DFT results

| crystal | space group | system | method | result |
|---|---|---|---|---|
| tetragonal thallium gallium diselenide | No. 140 | - | HSE06 with spin–orbit coupling | S_undoped(600 K) -116 uV/K; S_undoped(900 K) -102 uV/K |
| tetragonal PaUSbN₂ | No. 107 | - | r²SCAN | uranium 5f occupation number per atom 2.8; centroid of the occupied U 5f PDOS (EF = 0) -1.17 eV; antimony 5s occupation number per atom 1.5; centroid of the occupied Sb 5s PDOS (EF = 0) -9.11 eV; antimony 5p occupation number per atom 3.5; centroid of the occupied Sb 5p PDOS (EF = 0) -2.10 eV |
| cubic CaPdAg₄ | No. 216 | +0.5% biaxial strain parallel to (111) | SCAN | computed Eg 0.00 eV |
| brownmillerite-type Ca₂Cr₂O₅ | - | - | r2SCAN+U | √⟨u²⟩ per Cartesian component for Ca at 298 K 0.083 Å; √⟨u²⟩ per Cartesian component for Cr at 298 K 0.065 Å; √⟨u²⟩ per Cartesian component for O at 298 K 0.090 Å |
| orthorhombic LaAuO₂ | No. 58 | +1.5% biaxial strain parallel to (010) | CHGNet 0.3.0 (machine-learned potential) | average volume per atom 18.4 Å^3/atom |
| gurimite (barium orthovanadate) | - | - | TASK | hole effective mass (harmonic mean over directions) 2.485 mₑ |
| Hf2ZrTi2S10 | C2/m | - | SevenNet-0+D3(BJ) (machine-learned potential) | bulk modulus 46 GPa |
| monoclinic La₄TaAs₂Te | No. 10 | - | r2SCAN+SOC | average volume per atom 30.8 Å^3/atom |
| Cu3(P2O7)2 | P-1 | - | r²SCAN | Curie-Weiss temperature θCW -1.3 K |
| MgPd6Pt | P4/mmm | - | r²SCAN | size of the spin moment per platinum atom with spin-orbit interaction included 0.00 μ_B; total spin moment (SOC included) 0.00 μB per formula unit |
| cubic Mg₃Al₂ | No. 213 | - | r²SCAN | G 26.8 GPa; Young modulus 69.3 GPa; transverse contraction ratio 0.29; D_calc 2.14 g/cm^3; B 55.8 GPa; AU 0.14 |
| triclinic PbFe₂(P₂O₇)₂ | No. 2 | - | r2SCAN+U | electron effective mass m* 13.00 mₑ |